Calculated properties

PbGe5C2 in Pmm2 / DFT-HSE06 / volume of the unit cell: 148.8 Å³ / number of atoms in the cell: 8 / volume per atom: 18.60 Å³
Sn4Pt in Ccce / DFT (LDA) / unit-cell volume: 459.5 Å³ / number of formula units Z: 4 / volume per atom: 22.97 Å³
Au4Pt10W in C2/m / DFT-r2SCAN / unit-cell volume: 475.2 Å³ / number of atoms in the cell: 30
CuSrBaGe in R3m / DFT-PBEsol / unit cell volume (hexagonal axes): 404.9 Å³ / number of formula units Z: 3
CsClF2 in R-3m / DFT-HSE06 / cell volume V (hexagonal axes, 12 atoms): 278.9 Å³
CuSrBaO2Se in I4/mmm / DFT-HSE06 / conventional cell volume (Z = 4): 455.6 Å³
MgGe4Se5 in R-3m / r2SCAN+rVV10 / unit-cell volume (hexagonal axes, Z = 3): 652.8 Å³
Be2Au2Sr in I4/mmm / DFT-r2SCAN / unit cell volume (Z = 2): 184.7 Å³
WSr2O4 in Fmmm / DFT-r2SCAN / cell volume V (Z = 4): 397.1 Å³ / volume per atom: 14.18 Å³
CNb2 in P-3m1 / BEEF-vdW / unit-cell volume (Z = 1): 42.47 Å³
Al2ScLaO6 in P21/c / DFT-PBEsol / cell volume V: 244.6 Å³ / number of atoms in the cell: 20
AlRuLa2O6 in P4/mmm / CHGNet 0.3.0 (machine-learned potential) / conventional cell volume (10 atoms): 119.2 Å³
Cs2B12Br12 in R-3 / r2SCAN+rVV10 / cell volume V (hexagonal axes, 78 atoms): 1856 Å³
Al2HgSiSb4 in I-42m / DFT-r2SCAN / volume of the conventional unit cell (16 atoms): 476.6 Å³
AlGaLi2Se4 in I-42m / optPBE-vdW / unit-cell volume (16 atoms): 378.4 Å³ / volume per atom: 23.65 Å³
CsIClF in R3m / DFT-r2SCAN / cell volume (hexagonal axes): 395.2 Å³ / number of atoms in the cell: 12 / volume per atom: 32.93 Å³
Fe6O7F5 in C2 / r2SCAN+U / cell volume V (36 atoms): 392.8 Å³
CoPt2Fe3Mn2 in Pmm2 / SevenNet-l3i5 (machine-learned potential) / volume of the unit cell (Z = 1): 100.6 Å³
ZnNaCsS2 in C2/c / DFT-r2SCAN / unit cell volume (Z = 4): 524.8 Å³
PtTiSe4 in P-3m1 / HSE06+D3(BJ) / cell volume V (Z = 1): 121.6 Å³
chalcopyrite BeCN2 / DFT-r2SCAN / cell volume V (Z = 4): 97.94 Å³
K2TeI2Br2 in Amm2 / PET-OMAD-S (machine-learned potential) / volume of the conventional unit cell: 1075 Å³ / number of formula units Z: 4
CuIr5Mg6 in Cmmm / DFT-r2SCAN / unit cell volume (24 atoms): 354.2 Å³ / volume per atom: 14.76 Å³
HfWVC3 in P3m1 / PET-OMat-S (machine-learned potential) / cell volume V (6 atoms): 63.87 Å³